DFT results

formula  space group  case  theory  remark  result
Ga₂S₄Te  I4/m  H interstitial defect (Hᵢ)  r2SCAN+rVV10 with HSE06 band edges  further charges may be stable  0–0 transition energy for hole capture starting from charge state -1 1.50 eV; E_rel (h⁺ capture at q = -1) 0.86 eV; photoluminescence peak energy for radiative recombination of a valence-band hole with the defect in charge state -1 0.64 eV; emission FWHM at room temperature for hole capture in charge state -1 0.59 eV
CuS₂SrTeY  Cmcm  -  r2SCAN+rVV10  -  average QTAIM atomic volume of Sr 19.8 Å^3; average QTAIM atomic volume of Y 14.8 Å^3; average QTAIM atomic volume of Cu 14.2 Å^3; average QTAIM atomic volume of Te 39.7 Å^3; average QTAIM atomic volume of S 31.9 Å^3
C₂H₁₂B₂N₂  P2₁/c  -  DFT-HSE06  doubtful  electron effective mass m* 1.23 m0
NaOCN  Cm  -  DFT-HSE06  -  calculated Eg^dir 6.27 eV
CuInMg₄  I422  -  r2SCAN, from the Fermi surface  -  mean plasma frequency 6.42 eV
As₄BaNa₂  C2/c  -  r2SCAN+rVV10  -  calculated energy gap 0.3 eV
elemental bromine  I4/m  -  HSE06+D3  doubtful: two programs disagree under rVV10  calculated smallest direct gap 2.905 eV
ordered Ga₀.₇₅Al₀.₂₅P₀.₂₅As₀.₇₅  Pmm2  +1.5% biaxial strain in the (001) plane  DFT (LDA)  -  strain energy per atom 3.610 meV atom⁻¹; direction-averaged in-plane stress σip (positive for tension) 1.764 GPa
ordered Cd₀.₅Zn₀.₅Te₀.₇₅Se₀.₂₅  C2  -  r2SCAN+rVV10  -  electron effective mass at 31° from the normal to the ab plane 0.11 m0; electron effective mass along b 0.11 m0; me* (31° from [100]) 0.11 m0
trigonal zirconium(IV) molybdate  P3̄1c  -  r2SCAN+rVV10  -  n-type DOS effective mass 2.0 m0; 300 K effective density of conduction-band states NC 7.3e+19 per cm³; E_CB2 − E_CB1 0.00 eV; hole eff. mass 7.2 m0; hole DOS effective mass 12 m0; effective valence band density of states (300 K) 1.1e+21 per cm³
P63/mmc BN(0001) on P4/nmm AgLaOS(001)  -  -  r2SCAN+rVV10 with HSE06 band edges  -  band offset VBM(BN) − VBM(AgLaOS) -2.69 eV; band offset CBM(BN) − CBM(AgLaOS) 0.43 eV
Au6Ag5In  Immm  -  DFT-PBEsol  -  elastic-constant Debye temperature TD 176.4 K
CS₃Te₃Y₈  R3̄m  -  r2SCAN+rVV10  -  K0 72 GPa
BeGeAs2  I-42d  Ni on Ge's site, in the growth that favours it most  r2SCAN with HSE06 band edges  -  defect formation energy at mid-gap 1.52 eV
AgCaGaLa  F4̄3m  -  DFT-r2SCAN  -  L* 82; CIELAB red-green coordinate a* -7; b* value 1; chroma (C*ab) 7
Y6As2Sb3Bi  P-1  neutral Y vacancy (next to 2 As, 1 Bi and 3 Sb), 36-atom cell  r2SCAN+D3(BJ)+SOC  -  DOS within ~0.4 eV of EF 0.261 states/eV per atom
CaHBr  Cmcm  -  r2SCAN+rVV10  -  calculated energy gap 4.7 eV
WSb4  C2/c  -  DFT (LDA)  doubtful: it includes the strain energy of another functional's geometry  formation energy per atom 0.3 eV atom⁻¹
F₆NbSn  C2/m  -  DFT-r2SCAN  -  μ_0M_s 0.078 T
CsCl-type AlSc  -  -  r2SCAN+rVV10  -  magnetic moment per atom 0.0 μB/atom
B-V2O5  C2/c  Se substituting for V, 1 in 8  DFT-r2SCAN  -  net spin magnetic moment per cell 1 Bohr magnetons; maximum local spin moment 0.130 Bohr magnetons
HfIrPd2  P4/mmm  -  DFT-r2SCAN  -  interband part of Im ε(ω) at a photon energy of 0.5 eV 21; interband part of Im ε(ω) at a photon energy of 0.75 eV 21; interband part of Im ε(ω) at a photon energy of 1 eV 27; interband part of Im ε(ω) at a photon energy of 1.25 eV 20; interband part of Im ε(ω) at a photon energy of 1.5 eV 15; interband part of Im ε(ω) at a photon energy of 2 eV 23
Cu2WO4  P-1  interstitial O, in the growth that favours it most  r2SCAN with HSE06 band edges  further charges may be stable  defect formation energy at mid-gap 0.87 eV
R3̄m PtTe (0001) on top of P3₁21 Te (101̄0)  -  -  r2SCAN+rVV10  this method failed a lab check: work of separation  separation work 0.31 J/m²
ordered Sr₀.₅Ca₀.₅Ga  Amm2  -  DFT-r2SCAN  -  formation energy per atom -0.5 eV atom⁻¹
Br₆MgRbV  C2  -  r2SCAN+U+rVV10  -  effective mass of holes at 4° to the bc-plane normal 10 m0; hole effective mass along the b axis 12 m0; hole effective mass at 4° from the c axis 20 m0
Ce₂S₂Te  P3̄m1  -  r2SCAN+rVV10  -  mean atomic volume 29 Å³/atom
NaW5ReAsTe7  P1  -  DFT-r2SCAN  -  volumetric mass density 9.28 g/cm3; formation energy with respect to competing phases 63 meV atom⁻¹; atomisation energy per atom 4.64 eV atom⁻¹; total DOS at the Fermi energy 0.39 per eV per atom
La₅Te₄Tl  I4/m  -  r2SCAN+rVV10  -  N_6s(EF) of Tl in states/(eV·Tl atom) 0.004; N_6p(EF) of Tl in states/(eV·Tl atom) 0.39; N_5d(EF) of La in states/(eV·La atom) 0.61; N_4f(EF) of La in states/(eV·La atom) 0.13; N_5s(EF) of Te in states/(eV·Te atom) 0.004; N_5p(EF) of Te in states/(eV·Te atom) 0.060
PdSeO4  C2/c  +3.6% uniaxial strain along [100]  DFT-r2SCAN  -  calculated energy gap 1.7 eV
CuPdSc(100) surface  Cmcm  4.2 Å film  DFT-HSE06  -  DOS within ~0.2 eV of EF 0.514 states/eV per atom
MnBO3  C2/c  -  r2SCAN+U and HSE06  -  εs 10